Simulation summary

compound  symmetry  theory  wavelength of the reflectance dip [nm]  reflectance at the dip [%]
SrCaInSn  F-43m, #216  r²SCAN  480  44
ZrPt<sub>2</sub>In<sub>7</sub>  I4/mmm, #139  r²SCAN  670  54